Calculated properties

sodium copper arsenide (Na5CuAs2) (P6_3/mmc, hexagonal) by r²SCAN → electron density-of-states effective mass 0.21 mₑ, 300 K effective density of conduction-band states N_C 2.4e+18 cm⁻³, energy offset of the second conduction band from the first 0.94 eV, hole effective mass m_h* 1.7 mₑ, hole DOS mass m_dh 3.1 mₑ, 300 K effective density of valence-band states N_V 1.3e+20 cm⁻³
Li11Co2O8 (Pmm2) by r²SCAN+U → electron density-of-states effective mass 19 mₑ, 300 K effective density of conduction-band states N_C 2e+21 cm⁻³, ΔE to next CB (same spin) 0.60 eV, hole DOS mass m_dh 22 mₑ, 300 K effective density of valence-band states N_V 2.6e+21 cm⁻³, VB1–VB2 splitting in the spin channel of the VBM 0.00 eV
C14H14FeO7 (P2_1, monoclinic) by r²SCAN+rVV10 → electron density-of-states effective mass 16 mₑ, 300 K effective density of conduction-band states N_C 1.6e+21 cm⁻³, energy offset of the second conduction band from the first 0.00 eV, hole DOS mass m_dh 24 mₑ, 300 K effective density of valence-band states N_V 3e+21 cm⁻³, ΔE(VB1–VB2) 0.00 eV
sodium iron oxide (Na3FeO3) (Cc, monoclinic) by r²SCAN+U → electron density-of-states effective mass 0.49 mₑ, 300 K effective density of conduction-band states N_C 8.6e+18 cm⁻³, ΔE to next CB (same spin) 0.58 eV, ΔE from CBM to opposite-spin CBM 0.01 eV, hole effective mass m_h* 37 mₑ, hole DOS mass m_dh 13 mₑ
NiCo(TeO3)2 (C2, monoclinic) by r²SCAN+U → electron density-of-states effective mass 1.0 mₑ, 300 K effective density of conduction-band states N_C 2.7e+19 cm⁻³, ΔE to next CB (same spin) 0.74 eV, ΔE from CBM to opposite-spin CBM 0.24 eV, hole effective mass m_h* 2.5 mₑ, hole DOS mass m_dh 1.6 mₑ
melilite-type Dy2Be2GeO7 by r²SCAN → electron density-of-states effective mass 0.49 mₑ, 300 K effective density of conduction-band states N_C 8.7e+18 cm⁻³, energy offset of the second conduction band from the first 0.88 eV
lithium titanium selenide (Li4TiSe4) (I-42m, tetragonal) by r²SCAN → electron density-of-states effective mass 1.6 mₑ, 300 K effective density of conduction-band states N_C 5e+19 cm⁻³, energy offset of the second conduction band from the first 0.06 eV, hole effective mass m_h* 2.3 mₑ, hole DOS mass m_dh 4.6 mₑ, 300 K effective density of valence-band states N_V 2.5e+20 cm⁻³
C2H6N2O (P2_1/c, monoclinic) by r²SCAN+rVV10 → electron density-of-states effective mass 1.0 mₑ, 300 K effective density of conduction-band states N_C 2.5e+19 cm⁻³, energy offset of the second conduction band from the first 0.19 eV, hole effective mass m_h* 4.4 mₑ, hole DOS mass m_dh 5.3 mₑ, 300 K effective density of valence-band states N_V 3e+20 cm⁻³
RbNaTeBr6 (P312) by r²SCAN+rVV10 → electron density-of-states effective mass 2.5 mₑ, 300 K effective density of conduction-band states N_C 1e+20 cm⁻³, energy offset of the second conduction band from the first 0.18 eV, hole effective mass m_h* 13 mₑ, hole DOS mass m_dh 16 mₑ, 300 K effective density of valence-band states N_V 1.7e+21 cm⁻³
BiNiUO6 (P-3) by r²SCAN+U → electron density-of-states effective mass 2.7 mₑ, 300 K effective density of conduction-band states N_C 1.1e+20 cm⁻³, ΔE to next CB (same spin) 0.01 eV, hole effective mass m_h* 2.8 mₑ, hole DOS mass m_dh 3.5 mₑ, 300 K effective density of valence-band states N_V 1.7e+20 cm⁻³
Sr2BN2Cl (Pnma, orthorhombic) by r²SCAN → electron density-of-states effective mass 0.43 mₑ, 300 K effective density of conduction-band states N_C 7.1e+18 cm⁻³, energy offset of the second conduction band from the first 0.59 eV, hole effective mass m_h* 2.8 mₑ, hole DOS mass m_dh 5.0 mₑ, 300 K effective density of valence-band states N_V 2.8e+20 cm⁻³
BaAl2Si2O8 (P2_1/c, monoclinic) by r²SCAN → electron density-of-states effective mass 0.48 mₑ, 300 K effective density of conduction-band states N_C 8.3e+18 cm⁻³, energy offset of the second conduction band from the first 1.34 eV, hole effective mass m_h* 32 mₑ, hole DOS mass m_dh 19 mₑ, 300 K effective density of valence-band states N_V 2.1e+21 cm⁻³
RuIn3 intermetallic (P4_2/mnm, tetragonal) by r²SCAN → electron density-of-states effective mass 1.8 mₑ, 300 K effective density of conduction-band states N_C 6.3e+19 cm⁻³, energy offset of the second conduction band from the first 0.00 eV, hole effective mass m_h* 0.43 mₑ, hole DOS mass m_dh 1.1 mₑ, 300 K effective density of valence-band states N_V 3e+19 cm⁻³
Li2Ba2SbAs (P-6m2) by r²SCAN+rVV10 → electron density-of-states effective mass 1.2 mₑ, 300 K effective density of conduction-band states N_C 3.2e+19 cm⁻³, energy offset of the second conduction band from the first 0.33 eV, hole effective mass m_h* 0.46 mₑ, hole DOS mass m_dh 0.72 mₑ, 300 K effective density of valence-band states N_V 1.5e+19 cm⁻³
cesium silver plutonium selenide (Cs2Ag2PuSe4) (C2/m, monoclinic) by r²SCAN+rVV10 → electron density-of-states effective mass 8.4 mₑ, 300 K effective density of conduction-band states N_C 6.1e+20 cm⁻³, ΔE to next CB (same spin) 0.08 eV, hole effective mass m_h* 1.2 mₑ, hole DOS mass m_dh 2.3 mₑ, 300 K effective density of valence-band states N_V 8.6e+19 cm⁻³
rhodium tantalum oxide (RhTaO4) (I4_1md, tetragonal) by r²SCAN → electron density-of-states effective mass 3.8 mₑ, 300 K effective density of conduction-band states N_C 1.9e+20 cm⁻³, energy offset of the second conduction band from the first 0.26 eV, hole effective mass m_h* 1.6 mₑ, hole DOS mass m_dh 2.5 mₑ, 300 K effective density of valence-band states N_V 9.7e+19 cm⁻³
sodium holmium chloride (Na3HoCl6) (P2_1/c, monoclinic) by r²SCAN+rVV10 → electron density-of-states effective mass 12 mₑ, 300 K effective density of conduction-band states N_C 1e+21 cm⁻³, energy offset of the second conduction band from the first 0.00 eV, hole effective mass m_h* 3.8 mₑ, hole DOS mass m_dh 4.5 mₑ, 300 K effective density of valence-band states N_V 2.4e+20 cm⁻³
rubidium actinium cobalt oxide (RbAcCoO4) (P2_1/m, monoclinic) by r²SCAN+U → electron density-of-states effective mass 23 mₑ, 300 K effective density of conduction-band states N_C 2.7e+21 cm⁻³, ΔE to next CB (same spin) 0.00 eV, hole effective mass m_h* 47 mₑ, hole DOS mass m_dh 25 mₑ, 300 K effective density of valence-band states N_V 3.1e+21 cm⁻³
C11H14N2O4 (P2_1, monoclinic) by r²SCAN+rVV10 → electron density-of-states effective mass 14 mₑ, 300 K effective density of conduction-band states N_C 1.3e+21 cm⁻³, energy offset of the second conduction band from the first 0.00 eV, hole effective mass m_h* 7.7 mₑ, hole DOS mass m_dh 8.0 mₑ, 300 K effective density of valence-band states N_V 5.7e+20 cm⁻³
Ga2TeS2 (Cc, monoclinic) by r²SCAN+rVV10 → electron density-of-states effective mass 0.29 mₑ, 300 K effective density of conduction-band states N_C 4e+18 cm⁻³, energy offset of the second conduction band from the first 0.13 eV, hole effective mass m_h* 1.3 mₑ, hole DOS mass m_dh 1.9 mₑ, 300 K effective density of valence-band states N_V 6.3e+19 cm⁻³
Ba3Sr2CaS6 (C2/m) by r²SCAN+rVV10 → electron density-of-states effective mass 1.1 mₑ, 300 K effective density of conduction-band states N_C 2.8e+19 cm⁻³, energy offset of the second conduction band from the first 0.56 eV, hole effective mass m_h* 1.0 mₑ, hole DOS mass m_dh 1.4 mₑ, 300 K effective density of valence-band states N_V 4e+19 cm⁻³
C14H19CrNO2S2 (P-1) by r²SCAN+rVV10 → electron density-of-states effective mass 6.4 mₑ, 300 K effective density of conduction-band states N_C 4e+20 cm⁻³, energy offset of the second conduction band from the first 0.03 eV, hole effective mass m_h* 48 mₑ, hole DOS mass m_dh 16 mₑ, 300 K effective density of valence-band states N_V 1.5e+21 cm⁻³
BaSr4S5 (Immm) by r²SCAN+rVV10 → electron density-of-states effective mass 1.1 mₑ, 300 K effective density of conduction-band states N_C 2.8e+19 cm⁻³, energy offset of the second conduction band from the first 0.08 eV, hole effective mass m_h* 0.91 mₑ, hole DOS mass m_dh 1.8 mₑ, 300 K effective density of valence-band states N_V 6e+19 cm⁻³
GaMo4Se4S4 (F-43m) by r²SCAN → electron density-of-states effective mass 9.1 mₑ, 300 K effective density of conduction-band states N_C 6.9e+20 cm⁻³, ΔE to next CB (same spin) 0.96 eV, ΔE from CBM to opposite-spin CBM 0.83 eV, hole effective mass m_h* 9.1 mₑ, hole DOS mass m_dh 7.8 mₑ
rubidium silver barium bromide (RbAgBaBr4) (P2_1/m, monoclinic) by r²SCAN+rVV10 → electron density-of-states effective mass 0.39 mₑ, 300 K effective density of conduction-band states N_C 6.2e+18 cm⁻³, energy offset of the second conduction band from the first 1.27 eV, hole effective mass m_h* 1.6 mₑ, hole DOS mass m_dh 4.5 mₑ, 300 K effective density of valence-band states N_V 2.4e+20 cm⁻³
sodium vanadium hydride (Na6VH8) (Fm-3m, cubic) by r²SCAN → electron density-of-states effective mass 0.96 mₑ, 300 K effective density of conduction-band states N_C 2.4e+19 cm⁻³, ΔE to next CB (same spin) 0.17 eV, hole effective mass m_h* 15 mₑ, hole DOS mass m_dh 24 mₑ, 300 K effective density of valence-band states N_V 2.9e+21 cm⁻³
bixbyite Al2O3 (Ia-3) by r²SCAN → electron density-of-states effective mass 0.40 mₑ, 300 K effective density of conduction-band states N_C 6.4e+18 cm⁻³, energy offset of the second conduction band from the first 3.06 eV, hole effective mass m_h* 8.8 mₑ, hole DOS mass m_dh 29 mₑ, 300 K effective density of valence-band states N_V 4e+21 cm⁻³
radium strontium selenide (Ra2SrSe3) (P-3m1, trigonal) by r²SCAN+rVV10 → electron density-of-states effective mass 1.0 mₑ, 300 K effective density of conduction-band states N_C 2.6e+19 cm⁻³, energy offset of the second conduction band from the first 1.35 eV, hole effective mass m_h* 0.99 mₑ, hole DOS mass m_dh 1.4 mₑ, 300 K effective density of valence-band states N_V 4.2e+19 cm⁻³
NiAs-type BeSe by r²SCAN → electron density-of-states effective mass 0.62 mₑ, 300 K effective density of conduction-band states N_C 1.2e+19 cm⁻³, hole effective mass m_h* 0.43 mₑ, hole DOS mass m_dh 1.0 mₑ, 300 K effective density of valence-band states N_V 2.7e+19 cm⁻³, ΔE(VB1–VB2) 0.30 eV
BaB5O7F3 (Cmc2_1, orthorhombic) by r²SCAN → electron density-of-states effective mass 0.64 mₑ, 300 K effective density of conduction-band states N_C 1.3e+19 cm⁻³, energy offset of the second conduction band from the first 0.72 eV, hole effective mass m_h* 5.9 mₑ, hole DOS mass m_dh 9.5 mₑ, 300 K effective density of valence-band states N_V 7.4e+20 cm⁻³
HgMn4Cl8 (C2/m) by r²SCAN+U → electron density-of-states effective mass 5.4 mₑ, 300 K effective density of conduction-band states N_C 3.2e+20 cm⁻³, ΔE to next CB (same spin) 0.16 eV, ΔE from CBM to opposite-spin CBM 0.01 eV, hole effective mass m_h* 1.4 mₑ, hole DOS mass m_dh 5.3 mₑ
CsTa(AsO4)2 (C2/m) by r²SCAN → electron density-of-states effective mass 2.0 mₑ, 300 K effective density of conduction-band states N_C 7.1e+19 cm⁻³, energy offset of the second conduction band from the first 0.71 eV, hole effective mass m_h* 6.7 mₑ, hole DOS mass m_dh 9.6 mₑ, 300 K effective density of valence-band states N_V 7.5e+20 cm⁻³